potassium cobalt manganese arsenide KCoMnAs₂ (I4̄m2) / DFT (PBEsol) / unit cell volume 193.8 Å³ / number of formula units Z 2 / volume per atom 19.38 Å³
Sc₂H₂FBr₃ (P3m1) / rev-vdW-DF2 / unit cell volume (8 atoms) 134.9 Å³
intermetallic Mn₆ZnSn (Pm) / DFT (PBEsol) / unit cell volume 101.5 Å³ / number of atoms in the cell 8 / volume per atom 12.69 Å³
Cu2SO4 (P2/c) / r²SCAN+D3(BJ) / unit cell volume 174.8 Å³ / number of formula units Z 2